First-principles data

| crystal | symmetry | method | B_0 [GPa] |
|---|---|---|---|
| Co4Sc3Cr2V3O16 | P2_1 | r2SCAN | 180 |
| BiCuS3 | Pnma | r2SCAN | 42 |